DFT results

Within r²SCAN+rVV10, Cd5TeS4 (space group R3m) is found to have a nearest-neighbour bond length d(Cd–S) of 2.52 Å and a nearest-neighbour bond length d(Cd–Te) of 2.74 Å.

Within r²SCAN+U, Ba2Ni7F18 (space group P-1, no. 2) is found to have a nearest-neighbour bond length d(Ni–F) of 1.95 Å and a nearest-neighbour bond length d(Ba–F) of 2.72 Å.

Rb2PbTe3O12 (space group R-3m, no. 166) was studied in r²SCAN, where its nearest-neighbour bond length d(Te–O) equals 1.88 Å, its nearest-neighbour bond length d(Pb–O) equals 2.16 Å and its nearest-neighbour bond length d(Rb–O) equals 3.05 Å.

Within r²SCAN, CrAu14In (space group Amm2, no. 38) is found to have a shortest Au–Au distance of 2.87 Å, a nearest-neighbour bond length d(Cr–Au) of 2.88 Å and a nearest-neighbour bond length d(Au–In) of 2.89 Å.

Cu4VCl6F (space group Cm, no. 8) was studied in r²SCAN+U, where its nearest-neighbour bond length d(Cu–F) equals 2.06 Å, its nearest-neighbour bond length d(Cu–Cl) equals 2.25 Å and its nearest-neighbour bond length d(V–Cl) equals 2.43 Å.

NaAgPuCl6 (space group P-31c) was studied in r²SCAN+rVV10, where its nearest-neighbour bond length d(Pu–Cl) equals 2.61 Å, its nearest-neighbour bond length d(Ag–Cl) equals 2.72 Å and its nearest-neighbour bond length d(Na–Cl) equals 2.75 Å.

Li3Nb2VO6 (space group C2/m, no. 12) was studied in r²SCAN+U, where its nearest-neighbour bond length d(V–O) equals 2.01 Å, its nearest-neighbour bond length d(Li–O) equals 2.02 Å and its nearest-neighbour bond length d(Nb–O) equals 2.13 Å.

Within r²SCAN, Ra2SrOsO6 (space group I4/m, no. 87) is found to have a nearest-neighbour bond length d(Os–O) of 1.92 Å, a nearest-neighbour bond length d(Sr–O) of 2.40 Å and a nearest-neighbour bond length d(Ra–O) of 3.05 Å.

Within r²SCAN, LiBaPd2Ge2 (space group P-3m1, no. 164) is found to have a nearest-neighbour bond length d(Pd–Ge) of 2.47 Å, a nearest-neighbour bond length d(Li–Pd) of 2.68 Å and a nearest-neighbour bond length d(Ba–Ge) of 3.41 Å.

Within r²SCAN+U, CrSiO2 (space group P2/c, no. 13) is found to have a nearest-neighbour bond length d(Si–O) of 1.91 Å and a nearest-neighbour bond length d(Cr–O) of 1.97 Å.

Within r²SCAN, Mg3Ir3Ga2 (space group Immm, no. 71) is found to have a nearest-neighbour bond length d(Ir–Ga) of 2.55 Å and a nearest-neighbour bond length d(Mg–Ir) of 2.65 Å.

Within r²SCAN+U+rVV10, KSr3Cu4Cl12 (space group R32, no. 155) is found to have a nearest-neighbour bond length d(Cu–Cl) of 2.19 Å, a nearest-neighbour bond length d(Sr–Cl) of 2.83 Å and a nearest-neighbour bond length d(K–Cl) of 3.21 Å.

Within r²SCAN, LaMg4Ni2 (space group Cmmm) is found to have a shortest Ni–Ni distance of 2.33 Å, a nearest-neighbour bond length d(Mg–Ni) of 2.68 Å and a nearest-neighbour bond length d(La–Ni) of 3.19 Å.

Within r²SCAN+rVV10, RbEuGaTe3 (space group Cmcm) is found to have a nearest-neighbour bond length d(Ga–Te) of 2.61 Å, a nearest-neighbour bond length d(Eu–Te) of 3.21 Å and a nearest-neighbour bond length d(Rb–Te) of 3.68 Å.

RbNaLaBr5 (space group C2/c) was studied in r²SCAN+rVV10, where its nearest-neighbour bond length d(Na–Br) equals 2.76 Å, its nearest-neighbour bond length d(La–Br) equals 2.91 Å and its nearest-neighbour bond length d(Rb–Br) equals 3.35 Å.

V5O4(BO3)2 (space group P2_12_12, no. 18) was studied in r²SCAN+U, where its nearest-neighbour bond length d(B–O) equals 1.37 Å and its nearest-neighbour bond length d(V–O) equals 1.92 Å.

Within r²SCAN, ScZr2Co3 (space group P4/mmm, no. 123) is found to have a nearest-neighbour bond length d(Zr–Co) of 2.72 Å and a nearest-neighbour bond length d(Sc–Co) of 2.80 Å.

Within r²SCAN+rVV10, C16H14CoN4O2S2 (space group P-1) is found to have a nearest-neighbour bond length d(C–H) of 1.08 Å, a nearest-neighbour bond length d(C–N) of 1.17 Å, a nearest-neighbour bond length d(C–O) of 1.22 Å, a shortest C–C distance of 1.38 Å, a nearest-neighbour bond length d(C–S) of 1.63 Å and a nearest-neighbour bond length d(Co–N) of 2.02 Å.

Sc2MnNiGa4 (space group Amm2, no. 38) was studied in r²SCAN, where its shortest Ga–Ga distance equals 2.46 Å, its nearest-neighbour bond length d(Ni–Ga) equals 2.47 Å, its nearest-neighbour bond length d(Mn–Ga) equals 2.52 Å, its nearest-neighbour bond length d(Sc–Ni) equals 2.77 Å and its nearest-neighbour bond length d(Sc–Mn) equals 2.79 Å.

tetragonal BaNi2As2 (space group I4/mmm) was studied in r²SCAN, where its nearest-neighbour bond length d(Ni–As) equals 2.34 Å and its nearest-neighbour bond length d(Ba–As) equals 3.44 Å.

Within r²SCAN, Cu3PO4 (space group P-43m) is found to have a nearest-neighbour bond length d(P–O) of 1.55 Å and a nearest-neighbour bond length d(Cu–O) of 2.10 Å.

Within r²SCAN, Na4Sc3AlO8 (space group R-3m, no. 166) is found to have a nearest-neighbour bond length d(Al–O) of 2.00 Å, a nearest-neighbour bond length d(Sc–O) of 2.10 Å and a nearest-neighbour bond length d(Na–O) of 2.37 Å.

NiRhB (space group C2/m) was studied in r²SCAN, where its nearest-neighbour bond length d(Ni–B) equals 2.00 Å and its nearest-neighbour bond length d(Rh–B) equals 2.22 Å.

Within r²SCAN+rVV10, LuCoI (space group P-3m1, no. 164) is found to have a shortest Co–Co distance of 2.27 Å, a nearest-neighbour bond length d(Lu–Co) of 2.85 Å and a nearest-neighbour bond length d(Lu–I) of 3.09 Å.

CaAg2Sn (space group Fm-3m, no. 225) was studied in r²SCAN, where its nearest-neighbour bond length d(Ag–Sn) equals 3.03 Å and its nearest-neighbour bond length d(Ca–Ag) equals 3.03 Å.

Within r²SCAN, TaNi9Sb2 (space group P4/mmm, no. 123) is found to have a shortest Ni–Ni distance of 2.55 Å, a nearest-neighbour bond length d(Ta–Ni) of 2.55 Å and a nearest-neighbour bond length d(Ni–Sb) of 2.59 Å.

WI2Cl2 (space group Cmmm, no. 65) was studied in r²SCAN+U+rVV10, where its nearest-neighbour bond length d(W–Cl) equals 2.33 Å and its nearest-neighbour bond length d(W–I) equals 2.81 Å.

Within r²SCAN, Sr2LaRh4Sn3 (space group P-4m2, no. 115) is found to have a nearest-neighbour bond length d(Rh–Sn) of 2.66 Å, a nearest-neighbour bond length d(La–Rh) of 2.79 Å and a nearest-neighbour bond length d(Sr–Rh) of 3.43 Å.

TiCuZn11 (space group C2/m, no. 12) was studied in r²SCAN, where its nearest-neighbour bond length d(Cu–Zn) equals 2.48 Å, its shortest Zn–Zn distance equals 2.50 Å and its nearest-neighbour bond length d(Ti–Zn) equals 2.97 Å.

Ni2Pt (space group P-1, no. 2) was studied in r²SCAN, where its shortest Ni–Ni distance equals 2.48 Å and its nearest-neighbour bond length d(Ni–Pt) equals 2.52 Å.

Np2O5Cl4 (space group P-1) was studied in r²SCAN+rVV10, where its nearest-neighbour bond length d(Np–O) equals 1.74 Å and its nearest-neighbour bond length d(Np–Cl) equals 2.50 Å.

Zr11Ni4Zn9 (space group Cmmm, no. 65) was studied in r²SCAN, where its nearest-neighbour bond length d(Zr–Ni) equals 2.57 Å, its shortest Zn–Zn distance equals 2.69 Å, its nearest-neighbour bond length d(Ni–Zn) equals 2.70 Å and its nearest-neighbour bond length d(Zr–Zn) equals 2.84 Å.